We ran r2SCAN meta-GGA on Ca2PtGe3 [Fmmm] and found that its nearest-neighbour Pt–Ge distance is 2.41 Å and its nearest-neighbour Ca–Ge distance is 3.20 Å.
When KBC4O8 [Cmcm] is calculated with r2SCAN meta-GGA, the nearest-neighbour C–O distance is 1.20 Å, the nearest-neighbour B–O distance is 1.47 Å and the nearest-neighbour K–O distance is 2.75 Å.
We ran r2SCAN meta-GGA on ScCrRh14 [P4/mmm] and found that its nearest-neighbour Rh–Rh distance is 2.66 Å, its nearest-neighbour Cr–Rh distance is 2.70 Å and its nearest-neighbour Sc–Rh distance is 2.70 Å.
When HfZrMoPd [P4mm] is calculated with r2SCAN meta-GGA, the nearest-neighbour Hf–Mo distance is 2.84 Å, the nearest-neighbour Zr–Mo distance is 2.84 Å and the nearest-neighbour Hf–Pd distance is 2.89 Å.
When Sr2SeBr2F [Ibam] is calculated with r2SCAN+rVV10, the nearest-neighbour Sr–F distance is 2.52 Å, the nearest-neighbour Se–Se distance is 2.84 Å and the nearest-neighbour Sr–Br distance is 3.05 Å.
We ran r2SCAN meta-GGA on Mg2Pt4B [Cmmm] and found that its nearest-neighbour Pt–B distance is 2.08 Å and its nearest-neighbour Mg–Pt distance is 2.81 Å.
When Rb2YP2S7 [C2] is calculated with r2SCAN+rVV10, the nearest-neighbour P–S distance is 1.99 Å, the nearest-neighbour Y–S distance is 2.78 Å and the nearest-neighbour Rb–S distance is 3.32 Å.
When Bi3TeSe6 [P2_1/m] is calculated with r2SCAN+rVV10, the nearest-neighbour Te–Se distance is 2.56 Å and the nearest-neighbour Bi–Se distance is 2.72 Å.
When HgCd3Te4 [I-42m] is calculated with r2SCAN+rVV10, the nearest-neighbour Cd–Te distance is 2.82 Å and the nearest-neighbour Hg–Te distance is 2.83 Å.
When Ca2TiPt4Ga3 [P-4m2] is calculated with r2SCAN meta-GGA, the nearest-neighbour Pt–Ga distance is 2.50 Å, the nearest-neighbour Ti–Pt distance is 2.58 Å and the nearest-neighbour Ca–Ga distance is 3.15 Å.
We ran r2SCAN meta-GGA on Ti2Ru [Cmcm] and found that its nearest-neighbour Ti–Ru distance is 2.58 Å.
We ran r2SCAN meta-GGA on Ba2Mg2Pd [C2/c] and found that its nearest-neighbour Mg–Pd distance is 2.68 Å and its nearest-neighbour Ba–Pd distance is 3.26 Å.
When Zn3In2O6 [P1] is calculated with r2SCAN meta-GGA, the nearest-neighbour Zn–O distance is 1.89 Å and the nearest-neighbour In–O distance is 2.01 Å.
We ran r2SCAN meta-GGA on K3Sb7O9S3 [P6_3] and found that its nearest-neighbour Sb–O distance is 1.97 Å, its nearest-neighbour Sb–S distance is 2.43 Å and its nearest-neighbour K–O distance is 2.75 Å.
We ran r2SCAN meta-GGA on Sc4Fe3Al16 [P4/mmm] and found that its nearest-neighbour Fe–Al distance is 2.31 Å, its nearest-neighbour Al–Al distance is 2.63 Å and its nearest-neighbour Sc–Al distance is 2.93 Å.
We ran r2SCAN+rVV10 on C6H6Br3N [P2_1/m] and found that its nearest-neighbour H–N distance is 1.03 Å, its nearest-neighbour C–H distance is 1.08 Å, its nearest-neighbour C–C distance is 1.39 Å, its nearest-neighbour C–Br distance is 1.89 Å and its nearest-neighbour H–Br distance is 2.18 Å.